Computed values

- Ho2NBrCl2 [C2/m]: r2SCAN+rVV10 hole effective mass along b 0.87 m_e
- β′-MoO3 [P21/c, no. 14]: DFT (r2SCAN) hole effective mass along b 1.2 m_e, hole effective mass along the a axis 3.5 m_e